- Ba₃ScMo₂O₉ in Cm: r²SCAN+U electric field gradient Vzz at Sc 0.33 ×10²¹ V/m², EFG asymmetry (Sc) 0.64, Sc NQCC (absolute value) 1.77 MHz, max. NQR freq. (Sc) 0.363 MHz
- CuReF₆ in P1̄: r²SCAN electric field gradient Vzz at Cu -21.0 ×10²¹ V/m², EFG asymmetry (Cu) 0.04, Cu NQCC (absolute value) 112 MHz, max. NQR freq. (Cu) 56.0 MHz, electric field gradient Vzz at Re -13.5 ×10²¹ V/m², EFG asymmetry (Re) 0.28